Simulation summary

## tetragonal Mn₂IrRu₂PtAl₂ (No. 115)
GGA-PBEsol results
volume of the unit cell: 106.6 Å³
number of formula units Z: 1

## orthorhombic Ta₆W₅Co (No. 71)
HSE results
cell volume: 393.2 Å³
number of formula units Z: 2

## AuInO2 (P63/mmc)
r2SCAN+rVV10 results
unit cell volume: 116.6 Å³
number of atoms in the cell: 8

## monoclinic SnBiSbTe₄ (No. 11)
LDA results
volume of the unit cell: 445.8 Å³
number of atoms in the cell: 14
volume per atom: 31.84 Å³